First-principles data

When intermetallic Dy2Au2Sn (space group No. 136) is calculated with r²SCAN (remark: 4f levels left out), the energy above hull is 40 meV/atom, the states at Fermi level is 0.33 per eV per atom, the unenhanced Sommerfeld coefficient is 3.95 mJ/(mol K²), the density is 12.04 g/cm³ and the formation energy with spin-orbit coupling is -0.945 eV/atom.

We ran r²SCAN on intermetallic MnAu8Ga2 (space group No. 2) and found that its energy above hull is 32 meV/atom, its cohesive energy is 3.44 eV/atom, its states at Fermi level is 0.26 per eV per atom, its unenhanced Sommerfeld coefficient is 6.8 mJ/(mol K²), its density is 15.22 g/cm³ and its formation energy with spin-orbit coupling is -0.149 eV/atom.

When intermetallic ScNiIrIn (space group No. 216) is calculated with r²SCAN, the energy above hull is 90 meV/atom, the cohesive energy is 5.13 eV/atom, the states at Fermi level is 0.57 per eV per atom, the unenhanced Sommerfeld coefficient is 5.32 mJ/(mol K²), the density is 10.65 g/cm³ and the formation energy with spin-orbit coupling is -0.571 eV/atom.

We ran r²SCAN on intermetallic Hf5PtZn4 (space group No. 123) and found that its energy above hull is 55 meV/atom, its cohesive energy is 4.72 eV/atom, its states at Fermi level is 0.50 per eV per atom, its unenhanced Sommerfeld coefficient is 11.9 mJ/(mol K²), its density is 12.61 g/cm³ and its formation energy with spin-orbit coupling is -0.386 eV/atom.

When intermetallic Mg3InSn (space group No. 11) is calculated with r²SCAN, the energy above hull is 149 meV/atom, the cohesive energy is 2.22 eV/atom, the states at Fermi level is 0.37 per eV per atom, the unenhanced Sommerfeld coefficient is 4.40 mJ/(mol K²), the density is 4.35 g/cm³ and the formation energy with spin-orbit coupling is -0.062 eV/atom.

When intermetallic MgRuPtSn (space group No. 47) is calculated with r²SCAN, the energy above hull is 86 meV/atom, the cohesive energy is 4.70 eV/atom, the states at Fermi level is 0.31 per eV per atom, the unenhanced Sommerfeld coefficient is 2.96 mJ/(mol K²), the density is 11.38 g/cm³ and the formation energy with spin-orbit coupling is -0.441 eV/atom.

When the titanium manganese germanide Ti4Mn2Ge5 (space group No. 72) is calculated with r²SCAN, the energy above hull is 16 meV/atom, the cohesive energy is 4.60 eV/atom, the states at Fermi level is 0.50 per eV per atom, the unenhanced Sommerfeld coefficient is 13.1 mJ/(mol K²) and the density is 6.64 g/cm³.

We ran r²SCAN on antiperovskite Ca3GeN and found that its energy above hull is 0.0 meV/atom, its cohesive energy is 3.85 eV/atom, its states at Fermi level is 0.59 per eV per atom, its unenhanced Sommerfeld coefficient is 6.90 mJ/(mol K²) and its density is 3.12 g/cm³.